DFT results

Within r2SCAN, orthorhombic N₅PrWZn₃ (Pna2₁) (remark: 4f levels left out) is found to have a theoretical bandgap energy of 2.2 eV. tetragonal BaNi₂S₃ (P4₁2₁2) was studied in r2SCAN, where its hull distance equals 36 meV/atom, its cohesion energy equals 4.46 eV/atom and its crystal density equals 4.62 g/cc. orthorhombic Ga₄O₈RaSr (Imm2) was studied in r2SCAN, where its electric field gradient Vzz at Ra equals -25.1 ×10²¹ V/m², its radium electric field gradient (EFG) asymmetry parameter equals 0.34, its electric field gradient Vzz at Sr equals -6.29 ×10²¹ V/m², its strontium electric field gradient (EFG) asymmetry parameter equals 0.78, its Sr quadrupolar coupling magnitude equals 46.4 MHz and its highest Sr NQR frequency equals 7.33 MHz. Within r²SCAN+rVV10, KYHgS3 (Cmcm) is found to have a hull distance of 68 meV/atom, a cohesion energy of 4.02 eV/atom, a crystal density of 4.62 g/cc and a formation enthalpy with spin-orbit coupling of -1.493 eV/atom.